LiBaAlTe3 (Cmcm) by r2SCAN -> rigidity modulus 13 GPa, Young's modulus 33 GPa
V5CrFe4 (P4/mmm) by r2SCAN -> rigidity modulus 98.7 GPa, Young's modulus 227 GPa, Poisson's ratio 0.15, density 6.88 g/cm³, hydrostatic bulk modulus 109 GPa, Ranganathan–Ostoja-Starzewski anisotropy index 0.02
As4 Cs1 In1 (C2, monoclinic) by r2SCAN+rVV10 -> rigidity modulus 14 GPa, Young's modulus 34 GPa
LaHfP2 (R-3m) by r2SCAN -> rigidity modulus 66.8 GPa, Young's modulus 166 GPa, Poisson's ratio 0.24, density 7.14 g/cm³, hydrostatic bulk modulus 108 GPa, Ranganathan–Ostoja-Starzewski anisotropy index 0.97
La2CoO4 (P42/ncm) by r2SCAN -> rigidity modulus 35 GPa, Young's modulus 96 GPa
Al1 C3 Cl5 N1 S2 (P-1, triclinic) by r2SCAN+rVV10 -> rigidity modulus 5 GPa, Young's modulus 13 GPa
FeNbO4 (iron orthoniobate) (C2/m, monoclinic) by r2SCAN+U -> rigidity modulus 61 GPa, Young's modulus 165 GPa
Mg2 N2 Zr1 (P-3m1, trigonal) by r2SCAN+rVV10 -> rigidity modulus 63.0 GPa, Young's modulus 161 GPa, Poisson's ratio 0.28, density 4.10 g/cm³, hydrostatic bulk modulus 118 GPa, Ranganathan–Ostoja-Starzewski anisotropy index 4.5
Ag2 Mg1 Sn1 Te4 (I-4, tetragonal) by r2SCAN+rVV10 -> rigidity modulus 12.5 GPa, Young's modulus 34.2 GPa, Poisson's ratio 0.37, density 5.46 g/cm³, hydrostatic bulk modulus 42.5 GPa, Ranganathan–Ostoja-Starzewski anisotropy index 0.99
Ag3 Cs1 Ho2 Te5 (Cmcm, orthorhombic) by r2SCAN+rVV10 -> rigidity modulus 19.8 GPa, Young's modulus 50.9 GPa, Poisson's ratio 0.28, density 7.02 g/cm³, hydrostatic bulk modulus 39.0 GPa, Ranganathan–Ostoja-Starzewski anisotropy index 0.29
NaCl-type sodium bromide by r2SCAN -> rigidity modulus 14 GPa, Young's modulus 34 GPa; vs experiment: shear modulus = 12 GPa (polycrystal, 298 K), Young's modulus = 29 GPa
Ge1 V1 Zr1 (I4/mmm, tetragonal) by r2SCAN -> rigidity modulus 85 GPa, Young's modulus 210 GPa
Mg1 O8 S2 Sr1 (R-3, rhombohedral) by r2SCAN -> rigidity modulus 41.4 GPa, Young's modulus 102 GPa, Poisson's ratio 0.23, density 3.58 g/cm³, hydrostatic bulk modulus 62.3 GPa, Ranganathan–Ostoja-Starzewski anisotropy index 0.45
rock-salt lead polonide by r2SCAN+rVV10 -> rigidity modulus 25 GPa, Young's modulus 63 GPa
BiPS4 (P21/c) by r2SCAN+rVV10 -> rigidity modulus 9.9 GPa, Young's modulus 25.7 GPa, Poisson's ratio 0.29, density 4.10 g/cm³, hydrostatic bulk modulus 18.0 GPa, Ranganathan–Ostoja-Starzewski anisotropy index 4.2; vs experiment: BiPS4 (Ibca): density = 4.18 g/cm³ (single crystal, directly measured density)
Nb2Ru3Si2 (R3m) by r2SCAN -> rigidity modulus 103 GPa, Young's modulus 270 GPa, Poisson's ratio 0.31, density 8.44 g/cm³, hydrostatic bulk modulus 237 GPa, Ranganathan–Ostoja-Starzewski anisotropy index 0.04
Hf3 La1 N4 (R-3m, rhombohedral) by r2SCAN -> rigidity modulus 154.8 GPa, Young's modulus 377 GPa
β-lithium orthovanadate by r2SCAN -> rigidity modulus 36.3 GPa, Young's modulus 92.7 GPa, Poisson's ratio 0.28, density 2.69 g/cm³, hydrostatic bulk modulus 69.2 GPa, Ranganathan–Ostoja-Starzewski anisotropy index 0.05
Ni5Zn (Cmmm) by r2SCAN -> rigidity modulus 87.8 GPa, Young's modulus 230 GPa, Poisson's ratio 0.31, density 9.16 g/cm³, hydrostatic bulk modulus 198 GPa, Ranganathan–Ostoja-Starzewski anisotropy index 1.2
Ba2CaMg (P4/mmm) by r2SCAN -> rigidity modulus 7.2 GPa, Young's modulus 18.4 GPa, Poisson's ratio 0.27, density 2.91 g/cm³, hydrostatic bulk modulus 13.4 GPa, Ranganathan–Ostoja-Starzewski anisotropy index 5.4
Hf3AlN (Cmcm) by r2SCAN -> rigidity modulus 107 GPa, Young's modulus 264 GPa; vs experiment: Hf3AlN (phase not stated): shear modulus = 100 GPa (ceramic), Young's modulus = 246 GPa (ceramic)
Ba5 In1 Zn5 (P-6m2, hexagonal) by r2SCAN -> rigidity modulus 13.0 GPa, Young's modulus 33.4 GPa, Poisson's ratio 0.28, density 5.32 g/cm³, hydrostatic bulk modulus 25.2 GPa, Ranganathan–Ostoja-Starzewski anisotropy index 0.23
B1 Er1 Fe4 (P6/mmm, hexagonal) by r2SCAN -> rigidity modulus 91.8 GPa, Young's modulus 231 GPa, Poisson's ratio 0.26, density 8.62 g/cm³, hydrostatic bulk modulus 157 GPa, Ranganathan–Ostoja-Starzewski anisotropy index 0.02
Mn2GaSn (I4mm) by r2SCAN -> rigidity modulus 49 GPa, Young's modulus 119 GPa
half-Heusler ScNiBi by r2SCAN -> rigidity modulus 61.1 GPa, Young's modulus 152 GPa, Poisson's ratio 0.24, density 8.67 g/cm³, hydrostatic bulk modulus 99.4 GPa, Ranganathan–Ostoja-Starzewski anisotropy index 0.03
BaBe3O4 (P-62c) by r2SCAN -> rigidity modulus 82 GPa, Young's modulus 207 GPa
AgCuZnSnSe4 (I-4) by r2SCAN+rVV10 -> rigidity modulus 20.0 GPa, Young's modulus 54.1 GPa, Poisson's ratio 0.35, density 5.74 g/cm³, hydrostatic bulk modulus 62.1 GPa, Ranganathan–Ostoja-Starzewski anisotropy index 0.91
Hf4 N5 Ti1 (R-3m, rhombohedral) by r2SCAN -> rigidity modulus 170 GPa, Young's modulus 424 GPa
Cu4 Ge1 S4 (P21/c, monoclinic) by r2SCAN -> rigidity modulus 27 GPa, Young's modulus 72 GPa
F5 Hg1 Rb2 (C2/c, monoclinic) by r2SCAN -> rigidity modulus 8.2 GPa, Young's modulus 22.4 GPa, Poisson's ratio 0.38, density 4.74 g/cm³, hydrostatic bulk modulus 29.8 GPa, Ranganathan–Ostoja-Starzewski anisotropy index 1.8
Pt2 Y1 Zn4 (I4/mmm, tetragonal) by r2SCAN -> rigidity modulus 38 GPa, Young's modulus 105 GPa
Y4Ag2GaAl (R-3m) by r2SCAN -> rigidity modulus 34.1 GPa, Young's modulus 88.2 GPa, Poisson's ratio 0.29, density 5.84 g/cm³, hydrostatic bulk modulus 71.4 GPa, Ranganathan–Ostoja-Starzewski anisotropy index 0.15